Calculated properties

Task: estimate the DFT-r2SCAN result for MgScTi (P4/nmm).
Answer: resistivity times mean free path, ρλ (along c) 34.40 10⁻¹⁶ Ω m²

Q: What does DFT-r2SCAN give for Al4RhNi (I4/mmm) (on the lattice of Mg4RhNi)?
A: The resistivity times mean free path, ρλ (along c) is 25.62 10⁻¹⁶ Ω m².